Computed values

PBEsol+DMFT predicts that Mn3CoGa4 (P4/mmm, no. 123) (on the lattice of Mn3CoAl4) has a largest long-lived d-shell local moment in the paramagnetic state of 2.769 μ_B and a max. instantaneous d moment of 3.121 μ_B.
PBEsol+DMFT gives Zr3Co3Zn2Hg (Ama2, no. 40) (Pm order with 67% unlike pairs) a largest long-lived d-shell local moment in the paramagnetic state of 0.360 μ_B, a max. instantaneous d moment of 1.438 μ_B and a m*/m_band of 1.345.
PBEsol+DMFT gives Bi at the Se position in Sr2Mn2OSe2F2 (I4/mmm, no. 139) (1 in 8) a largest long-lived d-shell local moment in the paramagnetic state of 4.782 μ_B and a max. instantaneous d moment of 4.805 μ_B.
PBEsol+DMFT predicts that Sr2FePbO6 (I4/m, no. 87) (remark: not the ground state) has a largest long-lived d-shell local moment in the paramagnetic state of 3.517 μ_B and a max. instantaneous d moment of 3.709 μ_B.
PBEsol+DMFT gives Sn at the Ni position in LaNiO2 (P4/mmm, no. 123) (1 in 8) a largest long-lived d-shell local moment in the paramagnetic state of 0.928 μ_B and a max. instantaneous d moment of 1.128 μ_B.
PBEsol+DMFT predicts that Ti3IrCo2 (P4/mmm, no. 123) has a largest long-lived d-shell local moment in the paramagnetic state of 0.477 μ_B and a max. instantaneous d moment of 1.626 μ_B.
PBEsol+DMFT predicts that SrNiSnGe2 (I4mm, no. 107) has a largest long-lived d-shell local moment in the paramagnetic state of 0.041 μ_B, a max. instantaneous d moment of 0.966 μ_B and a m*/m_band of 1.087.
PBEsol+DMFT gives MnZnSi (P4/nmm, no. 129) (remark: not the ground state) a largest long-lived d-shell local moment in the paramagnetic state of 1.814 μ_B and a max. instantaneous d moment of 2.513 μ_B.